r2SCAN+rVV10 gives Hg<sub>2</sub>WO<sub>4</sub> (mercurous tungstate) (space group C2/c) a W–O nearest-neighbor distance of 1.76 Å and a Hg–O nearest-neighbor distance of 2.18 Å.
r2SCAN+rVV10 with dielectric-dependent hybrid r2SCAN band edges gives AlAs(110) [F-43m] on a ZnSnAs<sub>2</sub>(110) [I-42d] substrate (remark: not checked against measurements) a barrier height for holes going from AlAs to ZnSnAs<sub>2</sub> of -0.85 eV and a barrier height for electrons going from ZnSnAs<sub>2</sub> to AlAs of 0.76 eV.
PET-OMAD-S (machine-learned potential) gives the (10-11) surface of ScHf2Zr4 (space group R-3m) (8.2 Å film) a surface energy per unit area of 1.62 J/m^2.
r2SCAN+D3(BJ)-ATM predicts that Al5GaN5As (space group P1) (+2.4% biaxial strain in the (001) plane) has an effective mass of electrons of 0.25 mₑ.
r²SCAN gives BaMg2NiGa (space group P4/mmm) a Ba 5d PDOS at E<sub>F</sub> (states/eV/Ba atom) of 0.53, a Ni 3d PDOS at E<sub>F</sub> (states/eV/Ni atom) of 0.31, a Ga 4s PDOS at E<sub>F</sub> (states/eV/Ga atom) of 0.012 and a Ga 4p PDOS at E<sub>F</sub> (states/eV/Ga atom) of 0.30.
HSE06 predicts that n-type carriers in DyCuGe (space group P6<sub>3</sub>mc) has a Seebeck coefficient at 900 K and a carrier concentration of 1e+18 cm⁻³ of -35 μV/K, a Seebeck coefficient at 900 K and a carrier concentration of 1e+19 cm⁻³ of -36 μV/K, a Seebeck coefficient at 900 K and a carrier concentration of 1e+20 cm⁻³ of -37 μV/K and a Seebeck coefficient at 900 K and a carrier concentration of 1e+21 cm⁻³ of -41 μV/K.
r²SCAN predicts that La<sub>2</sub>Zn<sub>4</sub>AlGe<sub>3</sub> (space group P-4m2) has a compression modulus of 79 GPa.
HSE06 predicts that As on Se's site in Th2Se5 (space group Pbcn) (site 8d at 0.13 0.39 0.12) has a trap level E<sub>t</sub> − E<sub>v</sub> (-/0) of 0.00 eV and a trap depth E<sub>c</sub> − E<sub>t</sub> (-/0) of 1.36 eV.
r²SCAN gives YNi<sub>2</sub>(100) (space group Fd-3m) (terminated by half a plane of Y, with 2 Ni beneath) an isotropic part of the surface stress tensor (positive for tension) of 1.9 N/m.
rVV10 gives ZrSnPtTe<sub>6</sub> (space group Cm) a minimum optical phonon frequency ω<sub>min</sub> at the Γ point (imaginary modes negative) of 38.64 cm^-1.
HSE06 predicts that TiTaW<sub>2</sub>(010) (space group Imm2) (film 9.0 angstroms in thickness) has a theoretical energy gap of 0.00 eV.
r2SCAN + spin-orbit coupling gives CoPtGe (space group P2<sub>1</sub>/m) a spin magnetisation of 0.40 T.
r2SCAN+D3(BJ)-ATM predicts that Na3AgCl3Br (space group Pm-3m) has an average volume per atom of 22.3 Å³/atom.
r²SCAN gives TaCoIrAl (space group F-43m) an average volume per atom of 14.3 Å³/atom.
r²SCAN predicts that Ti<sub>4</sub>FeIr (space group P4/mmm) has an EFG asymmetry parameter η at the Fe site of 0.00.
r²SCAN gives La2CrC2 (space group P42/mnm) a mean La Bader volume of 22.2 Å³, a mean Cr Bader volume of 12.1 Å³ and a mean C Bader volume of 14.3 Å³.